First-principles data

formula, space group, theory, volume-specific absorption cross-section σ_abs/V of a small sphere in H₂O (400–700 nm) [μm²/μm³], volume-specific absorption cross-section σ_abs/V of a small sphere in H₂O (700–1350 nm) [μm²/μm³]
ordered BaMg₀.₅Zn₀.₅, "P4/mmm, tetragonal", r2SCAN, 32, 9.9
HfNi3, P63/mmc, r2SCAN, 11, 2.6
Rh₄YO₈, "R3̄m, rhombohedral", r2SCAN, 4.6, 1.9
Cu₂PtTi, "P2₁/m, monoclinic", r2SCAN, 12, 4.4
BeCo, "Pm3̄m, cubic", r2SCAN, 17, 7.2
AlZn₂Rh, "I4̄m2, tetragonal", r2SCAN, 13, 6.4
Hf₃PdS₆, "R3̄, rhombohedral", r2SCAN, 13, 6.2
BiPtPd, "C2/m, monoclinic", r2SCAN, 17, 4.2
Rh₂CeSi₂, "I4/mmm, tetragonal", r2SCAN, 19, 4.2
Sc2TaRh3, Cmmm, r2SCAN, 17, 6.6
Al₉Mn₂La, "P6/mmm, hexagonal", r2SCAN, 12, 3.7
BiSnPd, "F4̄3m, cubic", r2SCAN+rVV10, 17, 3.7
Sc₃GeN, "Cmcm, orthorhombic", r2SCAN, 16, 8.6
Nb₂Ge, "Pnma, orthorhombic", r2SCAN, 12, 4.2
Pt₂MoTa, "P4/mmm, tetragonal", r2SCAN, 10, 3.7
La4Bi2O, I4/mmm, r2SCAN+rVV10, 15, 11
RhRb₂Br₂Cl₄, "I4/mmm, tetragonal", r2SCAN+rVV10, 4.8, 1.4
InAu₂Ni₂, "P4/mbm, tetragonal", r2SCAN, 14, 4.8
La2YNi2, P4/mbm, r2SCAN, 15, 4.3
Cu₃SrGe₂, "C2/m, monoclinic", r2SCAN, 22, 6.6
SnAu₂Sc, "Fm3̄m, cubic", r2SCAN, 20, 3.6
Ba2FeReO6, I4/mmm, r2SCAN+U, 2.8, 7.0
Al₂Ga₃Zr, "Cmmm, orthorhombic", r2SCAN, 8.5, 3.2
ordered NiIn₀.₅Ga₀.₅, "P6₃/mmc, hexagonal", r2SCAN, 18, 8.6
ZnRuMg₂, "Imm2, orthorhombic", r2SCAN, 14, 6.8
SrScPt, P4/nmm, r2SCAN, 29, 6.4
NiTiP₂, "P4/nmm, tetragonal", r2SCAN, 13, 3.6
ZnNi₂FeC, "P4/mmm, tetragonal", r2SCAN, 18, 4.3
Mg3InGa12, P4/mmm, r2SCAN, 3.1, 0.76
SnRh₂As, "P2₁/m, monoclinic", r2SCAN, 14, 3.6
Ga₄AuLa, "P2₁/m, monoclinic", r2SCAN, 13, 3.7
Mg₂Y, "Fd3̄m, cubic", r2SCAN, 23, 6.5